Simulation summary

Crystal, Symmetry, Method, Remark, E_f [eV per atom], observed
CuAu-type In0.5Ga0.5As, -, r²SCAN+rVV10, -, -0.4, -
NpCs2O2Cl4, #12, r²SCAN+U, -, -2.4, formation enthalpy -2056.1 kJ/mol (298.15 K)
Cu12Ni5Sr2, #166, r2SCAN, -, 0.0, -
ordered Ta1.5Nb1.5Ir, #155, r2SCAN, -, -0.5, -
MnTi3Hf2, #166, r2SCAN, -, 0.0, -
HgPb3Te4, #1, MS-PBEl, doubtful: it includes the strain energy of another functional's geometry, -0.3, -
Ba2CaUS6, P21/c, r²SCAN+rVV10, -, -2.1, -
CdZn11Ti24O60, Imm2, r2SCAN, -, -2.8, -
chalcopyrite AlCuTe2, -, r2SCAN, -, -0.4, -
ZnPt2Y4, #166, r2SCAN, -, -0.9, -
CrMn4Te8, #12, r²SCAN+rVV10, -, -0.4, -
ordered Hg0.75Zn0.25Te, #38, rSCAN, doubtful: it includes the strain energy of another functional's geometry, -0.3, -